{"compound": "RbHoMgCl6", "space_group": "P-31c, No. 163", "method": "r2SCAN+rVV10", "remark": "4f levels left out", "energy above the hull (EAH) [meV atom⁻¹]": 26, "D_calc [g/cc]": 2.97}
{"compound": "CsYGeSe3", "space_group": "P21/m, No. 11", "method": "r2SCAN+rVV10", "electron effective mass along b [m_0]": 0.16, "electron effective mass along a direction 4° from [100] [m_0]": 2.2, "effective electron mass at 4° to the ab-plane normal [m_0]": 26}
{"compound": "Au2InCuSb2", "space_group": "R3m, No. 160", "method": "PET-OMat-S (machine-learned potential)", "mean atomic volume [Å^3/atom]": 23.5}
{"compound": "K3Sr2UTe6", "space_group": "C2/m, No. 12", "method": "r2SCAN+rVV10", "computed E_gap [eV]": 1.05}
{"compound": "CrCm2N4", "space_group": "Pnma, No. 62", "method": "r2SCAN meta-GGA", "net magnetic moment [μB per formula unit]": 0.00}
{"compound": "TiNbFe4", "space_group": "F-43m, No. 216", "system": "(111) surface, terminated by 3 Fe, with Nb beneath", "method": "r2SCAN meta-GGA", "E_vac − EF [eV]": 4.64}
{"compound": "SrPd(SeO3)2", "space_group": "C2/c, No. 15", "system": "for T = 600 K", "method": "r2SCAN meta-GGA", "phonon thermal conductivity [W/m-K]": 1.4, "lattice thermal conductivity without isotope scattering [W/m-K]": 1.4, "phonon thermal conductivity κph in grains of size 100 nm [W/m-K]": 1.3, "phonon thermal diffusivity [mm²/s]": 0.57, "constant-volume heat capacity [MJ/(m³ K)]": 2.41, "anharmonic linewidth/frequency (heat-capacity-weighted, %)": 5.7}
{"compound": "Ti3PdC2", "space_group": "P63/mmc, No. 194", "method": "r2SCAN meta-GGA", "Ti–C nearest-neighbor distance [angstrom]": 2.08, "Ti–Pd nearest-neighbor distance [angstrom]": 2.75}
{"compound": "Ca2MnO4", "space_group": "I41/acd, No. 142", "method": "r2SCAN+U", "hydrostatic pressure coefficient of the energy gap [meV/GPa]": 31.7, "computed band gap volume deformation potential [eV]": -4.96, "computed volume deformation potential of the minimum direct band gap [eV]": -4.97, "fractional change in magnetic moment per fractional change in volume": 0.44, "bulk modulus [GPa]": 156}
{"compound": "K3Li2VF8", "space_group": "P-3m1, No. 164", "method": "r2SCAN+U", "Li–F nearest-neighbor distance [angstrom]": 1.71, "V–F nearest-neighbor distance [angstrom]": 1.94, "K–F nearest-neighbor distance [angstrom]": 2.41}
{"compound": "SrYCuTe3", "space_group": "P21/m, No. 11", "method": "r2SCAN+rVV10", "m*h,b [m_0]": 0.27, "mh* at 9° from [101] [m_0]": 2.7, "mh* at 5° from [10−1] [m_0]": 21}
{"compound": "Li2CaMgCl6", "space_group": "R3, No. 146", "method": "DFT (PBEsol)", "compression modulus [GPa]": 33}
{"compound": "K2NaInP2", "space_group": "Ibam, No. 72", "system": "free holes", "method": "HSE06 + spin-orbit coupling", "maximum S²σ/τ at 300 K for abs(S) ≥ 100 μV/K [×10¹⁰ W/(m K² s)]": 9.3}
{"compound": "spinel ZnIn2O4", "method": "r2SCAN meta-GGA", "hydrostatic pressure coefficient of the energy gap [meV/GPa]": 29.5, "computed band gap volume deformation potential [eV]": -4.63, "computed volume deformation potential of the minimum direct band gap [eV]": -4.67, "bulk modulus [GPa]": 157}
{"compound": "LaZnAlGe2", "space_group": "P3m1", "method": "r2SCAN meta-GGA", "elastic constant C11 [GPa]": 151, "elastic constant C12 [GPa]": 32.2, "elastic constant C13 [GPa]": 38.5, "elastic constant C33 [GPa]": 139, "elastic constant C44 [GPa]": 20.1, "elastic constant C14 [GPa]": 10.8}
{"compound": "VFeNiPt", "space_group": "I-4m2, No. 119", "method": "r2SCAN meta-GGA", "spectral reflectance R(λ) at 450 nm [%]": 61, "spectral reflectance R(λ) at 550 nm [%]": 61, "spectral reflectance R(λ) at 633 nm [%]": 61, "spectral reflectance R(λ) at 650 nm [%]": 61}
{"compound": "InGeO3", "space_group": "P-31m, No. 162", "method": "HSE06 hybrid DFT", "compression modulus [GPa]": 118}
{"compound": "a-Ge17Se83 (at.%)", "method": "r2SCAN meta-GGA", "remark": "a learned potential made the glass", "εs": 7.441}
{"compound": "AgPdPt2O6", "space_group": "Cmmm, No. 65", "method": "r2SCAN meta-GGA", "elastic constant C44 [GPa]": 20.6, "elastic constant C55 [GPa]": 50.1, "elastic constant C66 [GPa]": 109}
{"compound": "Pt5Sn", "space_group": "C2/m, No. 12", "method": "r2SCAN meta-GGA", "perceptual lightness L*": 84, "CIE a*": -1, "colour coordinate b*": 6, "colour coordinate C* (CIELAB)": 6}
{"compound": "MgHg2Te3", "space_group": "Cc, No. 9", "system": "conduction electrons", "method": "r2SCAN + spin-orbit coupling", "remark": "The undoped crystal's own electrons and holes change the coefficient by 10 μV/K or more up to 10¹⁸ per cm³ at 900 K, and the second set's often at heavier doping and lower temperature too. Those values hang on the gap, and on giving electrons and holes the same relaxation time. r2SCAN usually makes a gap too narrow. HSE06 gives these bands a gap of 0.77 eV", "S at carrier concentration 1e+18 cm⁻³ and T = 600 K [μV/K]": -246, "S at carrier concentration 1e+19 cm⁻³ and T = 600 K [μV/K]": -102}
{"compound": "TaNbBi2", "space_group": "Pmm2, No. 25", "system": "+1% biaxial strain parallel to (010)", "method": "PET-MAD-S 1.6 (machine-learned potential)", "lowest optical-branch frequency at the BZ center (negative for an imaginary mode) [cm⁻¹]": 40.40}
{"compound": "CaSn0.5Zr0.5O3", "space_group": "Pnma, No. 62", "system": "configurationally random alloy", "method": "r2SCAN meta-GGA", "formation energy per atom [eV per atom]": -3.05}
{"compound": "LiSr2OsN4", "space_group": "P21/m", "method": "r2SCAN meta-GGA", "energy above the hull (EAH) [meV atom⁻¹]": 0.0, "E_coh per atom [eV per atom]": 4.74, "D_calc [g/cc]": 6.00, "E_form (SOC) [eV per atom]": -0.685}
{"compound": "HgP2", "space_group": "P63/mmc", "method": "r2SCAN + spin-orbit coupling", "remark": "The undoped crystal's own electrons and holes change the coefficient by 10 μV/K or more up to 10¹⁹ per cm³ at 600 K and up to 10²⁰ at 900 K, and the second set's often at heavier doping and lower temperature too. Those values, of which some even have their sign reversed, hang on the gap, and on giving electrons and holes the same relaxation time. r2SCAN usually makes a gap too narrow. HSE06 gives these bands a gap of 0.27 eV", "intrinsic Seebeck coefficient along the a axis at 300 K [μV/K]": -278, "intrinsic Seebeck coefficient along the a axis at 600 K [μV/K]": -188, "intrinsic Seebeck coefficient along the a axis at 900 K [μV/K]": -136, "undoped c-axis Seebeck coefficient at 300 K [μV/K]": 148, "undoped c-axis Seebeck coefficient at 600 K [μV/K]": 30, "undoped c-axis Seebeck coefficient at 900 K [μV/K]": 28}
{"compound": "NiTiTe2", "space_group": "P-3m1, No. 164", "method": "r2SCAN meta-GGA", "D_calc [g/cc]": 7.27, "energy above the convex hull of competing phases [meV atom⁻¹]": 181, "E_coh per atom [eV per atom]": 3.96, "density of states at the Fermi energy [per eV per atom]": 0.30}
{"compound": "CuAgAuZn3", "space_group": "P21/m, No. 11", "method": "r2SCAN meta-GGA", "formation energy per atom [eV per atom]": -0.04}
{"compound": "Nb3Sb2Te5", "space_group": "I-43m, No. 217", "method": "r2SCAN meta-GGA", "optical dielectric constant": 21.6, "ε_ion": 2.58, "optical refractive index": 4.65, "birefringence": 0.000, "R (below Eg)": 0.417, "electronic polarizability αe [Å³ per formula unit]": 50.4}
{"compound": "MnIn(BF4)F2", "space_group": "C2, No. 5", "method": "r2SCAN+U", "elastic constant C44 [GPa]": 3.0, "elastic constant C55 [GPa]": 6.4, "elastic constant C66 [GPa]": 3.5, "elastic constant C15 [GPa]": 3.9, "elastic constant C25 [GPa]": 1.8, "elastic constant C35 [GPa]": 9.1}
{"compound": "cubic CdS (110)/CdSnAs2 (110) heterointerface", "method": "HSE06 hybrid DFT", "remark": "not checked against measurements", "valence band offset of CdS with respect to CdSnAs2 [eV]": -1.38, "conduction band offset of CdS with respect to CdSnAs2 [eV]": 0.54}
{"compound": "U2Rh3Si5", "space_group": "Ibam, No. 72", "method": "r2SCAN meta-GGA", "mean atomic volume [Å^3/atom]": 16.6}
{"compound": "Au4SnBi2Sb", "space_group": "I4/mmm, No. 139", "method": "r2SCAN+rVV10", "average Bader volume of Au [Å3]": 24.9, "average Bader volume of Sn [Å3]": 21.1, "average Bader volume of Bi [Å3]": 23.6, "average Bader volume of Sb [Å3]": 23.6}